compound, space group, system, theory, result
CaCuSi4O10, P4/ncc, at 300 K, r2SCAN, κ-weighted median phonon speed 2.4 km/s
Nd₂Ti₂O₅S₂, I4/mmm, at 300 kelvin, r2SCAN, "median phonon group velocity (heat-carrying modes, minimum-κ direction) 2.5 km/s; median lifetime of heat-carrying phonons along the direction of lowest thermal conductivity 14 ps"
NaLuS₂ (sodium lutetium sulfide), R3̄m, at 300 kelvin, r2SCAN, "median heat-carrier speed in the most thermally conductive direction 1.6 km/s; median τ_ph (heat carriers, highest-κ direction) 9.7 ps"
NaAlTe₂, I4/mcm, at 300 kelvin, r2SCAN+rVV10, "median phonon group velocity (heat-carrying modes, minimum-κ direction) 1.1 km/s; median lifetime of heat-carrying phonons along the direction of lowest thermal conductivity 3.2 ps"
Rb₂LuScS₄, P3̄m1, at 600 kelvin, r2SCAN+rVV10, "median phonon group velocity (heat-carrying modes, minimum-κ direction) 1.7 km/s; median lifetime of heat-carrying phonons along the direction of lowest thermal conductivity 10 ps"
Cs₂Gd₆N₂Te₇, C2/m, at 300 kelvin, r2SCAN+rVV10, "median phonon group velocity (heat-carrying modes, minimum-κ direction) 0.93 km/s; median lifetime of heat-carrying phonons along the direction of lowest thermal conductivity 20 ps"
Si(SO₄)₂, C2/m, at 300 kelvin, r2SCAN+rVV10, "median phonon group velocity (heat-carrying modes, minimum-κ direction) 1.4 km/s; median lifetime of heat-carrying phonons along the direction of lowest thermal conductivity 4.8 ps"
NaLi2PO4, Pnma, at 300 K, r2SCAN, "median heat-carrier speed in the most thermally conductive direction 3.4 km/s; median τ_ph (heat carriers, highest-κ direction) 3.9 ps"
SrGe₃S₄, Pm, at 600 kelvin, r2SCAN, "median heat-carrier speed in the most thermally conductive direction 1.5 km/s; median τ_ph (heat carriers, highest-κ direction) 1.7 ps"
Fe₂(HPO₃)₃ (iron(III) phosphite), P6₃/m, at 300 kelvin, r2SCAN+U, κ-weighted median phonon speed 2.7 km/s
LiBa₂B₅O₁₀, P2₁/m, at 600 kelvin, r2SCAN, "median heat-carrier speed in the most thermally conductive direction 1.9 km/s; median τ_ph (heat carriers, highest-κ direction) 1.1 ps"
AgIn₅Se₈, P4̄2m, at 600 kelvin, r2SCAN+rVV10, "median heat-carrier speed in the most thermally conductive direction 1.0 km/s; median τ_ph (heat carriers, highest-κ direction) 4.9 ps"
MgNb2S4, Pnnm, at 300 K, r2SCAN, "median phonon group velocity (heat-carrying modes, minimum-κ direction) 2.1 km/s; median lifetime of heat-carrying phonons along the direction of lowest thermal conductivity 20 ps"
CuMnO2, C2/m, at 600 K, r2SCAN+U, "median phonon group velocity (heat-carrying modes, minimum-κ direction) 2.0 km/s; median lifetime of heat-carrying phonons along the direction of lowest thermal conductivity 10 ps"
NaInSe₂, R3̄m, at 300 kelvin, r2SCAN, "median heat-carrier speed in the most thermally conductive direction 1.5 km/s; median τ_ph (heat carriers, highest-κ direction) 3.7 ps"
RbVO₃ (rubidium metavanadate), Pbcm, at 300 kelvin, r2SCAN, "median phonon group velocity (heat-carrying modes, minimum-κ direction) 1.4 km/s"
Cs2SnAs2O6, P-3m1, at 300 K, r2SCAN, "median heat-carrier speed in the most thermally conductive direction 1.8 km/s; median τ_ph (heat carriers, highest-κ direction) 3.1 ps"
RbMgP, P4/nmm, at 300 kelvin, r2SCAN+rVV10, "median phonon group velocity (heat-carrying modes, minimum-κ direction) 1.5 km/s; median lifetime of heat-carrying phonons along the direction of lowest thermal conductivity 27 ps"
La₂ZnTi₂O₈, P4̄m2, at 300 kelvin, r2SCAN, "median heat-carrier speed in the most thermally conductive direction 2.5 km/s; median τ_ph (heat carriers, highest-κ direction) 7.4 ps"
gamma-copper(II) molybdate, -, at 300 kelvin, r2SCAN, "median phonon group velocity (heat-carrying modes, minimum-κ direction) 1.7 km/s; median lifetime of heat-carrying phonons along the direction of lowest thermal conductivity 8.4 ps"
K₂PtSe₂, Immm, at 300 kelvin, r2SCAN+rVV10, "median phonon group velocity (heat-carrying modes, minimum-κ direction) 1.3 km/s; median lifetime of heat-carrying phonons along the direction of lowest thermal conductivity 16 ps"
TbB3O6, Pbcn, at 600 K, r2SCAN, "median phonon group velocity (heat-carrying modes, minimum-κ direction) 2.2 km/s; median lifetime of heat-carrying phonons along the direction of lowest thermal conductivity 3.4 ps"
La4O4Se2S, Amm2, at 300 K, r2SCAN, "median phonon group velocity (heat-carrying modes, minimum-κ direction) 1.7 km/s; median lifetime of heat-carrying phonons along the direction of lowest thermal conductivity 22 ps"
Ba₂SnBiAs, P2₁/m, at 300 kelvin, r2SCAN+rVV10, "median heat-carrier speed in the most thermally conductive direction 1.0 km/s; median τ_ph (heat carriers, highest-κ direction) 4.2 ps"
SnVS3, Pnma, at 300 K, r2SCAN+rVV10, "median heat-carrier speed in the most thermally conductive direction 1.6 km/s; median τ_ph (heat carriers, highest-κ direction) 4.1 ps"
YInSe3, P3m1, at 300 K, r2SCAN+rVV10, "median phonon group velocity (heat-carrying modes, minimum-κ direction) 1.1 km/s; median lifetime of heat-carrying phonons along the direction of lowest thermal conductivity 47 ps"
Sr₂CuO₂I₂, I4/mmm, at 600 kelvin, r2SCAN+rVV10, "median heat-carrier speed in the most thermally conductive direction 1.9 km/s; median τ_ph (heat carriers, highest-κ direction) 4.1 ps"
TlAgUSe₃, Cmcm, at 300 kelvin, r2SCAN+rVV10, "median heat-carrier speed in the most thermally conductive direction 1.1 km/s; median τ_ph (heat carriers, highest-κ direction) 3.4 ps"
Ba₂Ca₂BiPO, I4mm, at 300 kelvin, r2SCAN+rVV10, "median heat-carrier speed in the most thermally conductive direction 1.7 km/s; median τ_ph (heat carriers, highest-κ direction) 13 ps"
NaTmS₂, R3̄m, at 600 kelvin, r2SCAN, "median heat-carrier speed in the most thermally conductive direction 1.7 km/s; median τ_ph (heat carriers, highest-κ direction) 4.0 ps"